At the r2SCAN+rVV10 level, Hg2CrF2 (P4/mbm) shows a net moment of 0.0 μB/atom. According to r2SCAN with HSE06 band edges, a H interstitial in Cu2HfSe3 (C2/m) (defect formation energy minimized over growth conditions) has a formation energy with Fermi level at valence band top (charge +1) of 1.14 eV, a formation energy with Fermi level at valence band top (charge 0) of 2.15 eV and a formation energy with Fermi level at valence band top (charge -1) of 2.78 eV.